Calculated properties

Task: estimate the r2SCAN+U+rVV10 result for Tl2Ni(H2P2O7)2·2H2O (P-1, No. 2).
Answer: absolute difference between majority- and minority-spin VBM energies 0.05 eV and spin splitting between the conduction band edges 0.35 eV

Q: What does r2SCAN+rVV10 give for Rb2CeUTe4 (P2/m, No. 10)?
A: The absolute difference between majority- and minority-spin VBM energies is 1.42 eV and the spin splitting between the conduction band edges is 0.28 eV.

Q: What does r2SCAN+U give for KBa2CeF8 (I-4m2, No. 119)?
A: The absolute difference between majority- and minority-spin VBM energies is 4.32 eV and the spin splitting between the conduction band edges is 0.84 eV.

Q: What does r2SCAN give for AcCmV2O8 (I-4m2, No. 119)?
A: The absolute difference between majority- and minority-spin VBM energies is 0.49 eV and the spin splitting between the conduction band edges is 0.10 eV.